We ran DFT-r2SCAN on AgCu₃In₂ [P3m1] and found that its cell volume V (6 atoms) is 99.38 Å³. We ran PET-OMAD-S (machine-learned potential) on YScAlN₃ [C2/m] and found that its unit cell volume is 274.2 Å³ and its number of formula units Z is 4. We ran DFT-r2SCAN on Cs₂SnAs₂ [Ibam] and found that its volume of the conventional unit cell (20 atoms) is 811.0 Å³. When zinc-blende ZnPo is calculated with DFT-PBEsol, the cell volume (Z = 4) is 247.8 Å³. When Ti₂MoGa [P4/mmm] is calculated with DFT-PBEsol, the unit cell volume (4 atoms) is 61.34 Å³. We ran SevenNet-l3i5 (machine-learned potential) on NbHfC₂ [R-3m] and found that its cell volume V (hexagonal axes) is 143.2 Å³ and its number of formula units Z is 3. When ZrSe₂I₂ [C2/m] is calculated with HSE06+D3, the unit-cell volume is 669.4 Å³ and the number of formula units Z is 4. We ran DFT-PBE on rock-salt ZrC [Fm-3m] and found that its conventional cell volume is 104.0 Å³ and its number of formula units Z is 4. We ran r2SCAN+rVV10 on C₈H₆O₃W [P2₁/c] and found that its unit cell volume is 807.8 Å³ and its number of formula units Z is 4. We ran r2SCAN+D4 on (C₄H₈S₂)(Br₂) [C2/m] and found that its conventional cell volume (32 atoms) is 441.6 Å³. When Ba2BiNbO6 [P4/mmm] is calculated with PET-MAD-S 1.6 (machine-learned potential), the volume of the conventional unit cell (10 atoms) is 156.9 Å³ and the volume per atom is 15.69 Å³. When Tl₃TaS₄ [I-43m] is calculated with DFT-HSE06, the conventional cell volume is 474.7 Å³, the number of atoms in the cell is 16 and the volume per atom is 29.67 Å³.